First-principles data

Within r2SCAN, monoclinic Li₂HgGeTe₂S₂ in C2 (remark: doubtful) is found to have a hole effective mass mh* harmonically averaged over directions of 0.379 m0.

Within r2SCAN, RbKTl2O2 in Cm is found to have an E above hull of 4 meV atom⁻¹, a cohesive energy (E_coh) of 2.99 eV atom⁻¹, a density ρ of 6.33 g/cc and an E_form (SOC) of -1.064 eV atom⁻¹.

Within HSE06, Tl6SnBr8 in R-3 is found to have a calculated minimum direct band gap of 3.28 eV, a calculated E_gap with SO coupling of 2.99 eV and a calculated direct band gap with SOC of 3.03 eV.

Within Boltzmann equation in r2SCAN+U, rhombohedral FeAlO₃ in R-3 is found to have an off-diagonal share of the phonon thermal conductivity at 300 K in an r2SCAN+U BTE calculation of 2.72 % and a mean relative phonon linewidth at 300 K (BTE, r2SCAN+U) of 1.23 %.

Y4Zr3O12 in P-1 was studied in PBEsol, at the ground state's structure, where its estimated energy separation from the Ce³⁺ 5d state to the conduction band minimum equals 0.35 eV.

monoclinic K₃Mo₁₀O₃₀ in C2/m was studied in revTPSS, where its total magnetic moment per atom equals 0.00 μB/atom.

Within PET-OMat-S (machine-learned potential), orthorhombic Al₄GaSb₃Se₃ in Pmm2 is found to have a V/N of 29.2 Å^3/atom.

A vacant Ga site in tetragonal AgMg₂GaS₄ in I-42m (in the growth limit that most favours this defect) was studied in r2SCAN with HSE06 band edges (remark: further charges may be stable), where its defect formation energy of the +3 charge state for EF at the valence band edge equals 1.51 eV, its defect formation energy of the +2 charge state for EF at the valence band edge equals 1.66 eV, its defect formation energy of the +1 charge state for EF at the valence band edge equals 2.19 eV, its defect formation energy of the 0 charge state for EF at the valence band edge equals 2.97 eV, its defect formation energy of the -1 charge state for EF at the valence band edge equals 4.53 eV and its defect formation energy of the -2 charge state for EF at the valence band edge equals 6.62 eV.

Within r2SCAN, tetragonal HfV₄Ru₅ in P4/mmm is found to have a Bader volume averaged over Hf sites of 13.9 Å3, a Bader volume averaged over V sites of 9.2 Å3 and a Bader volume averaged over Ru sites of 18.1 Å3.

Within r2SCAN+rVV10, monoclinic Pt₃Si(110) on top of hexagonal GaN(10-10) is found to have a closest atomic contact across the interface of 1.78 angstrom and an interface dipole Δ of 0.590 eV.

tetragonal YbNi₂Si₂ in I4/mmm was studied in r2SCAN, where its electronic DOS at the Fermi energy equals 1.10 per eV per atom.

tetragonal Ba₃Y₂F₁₂ in P4/mbm (at 300 kelvin) was studied in r2SCAN, where its 50% quantile of the κL-weighted phonon frequency distribution for a 100 nm grain size equals 53 cm⁻¹ and its 90% quantile of the κL-weighted phonon frequency distribution for a 100 nm grain size equals 362 cm⁻¹.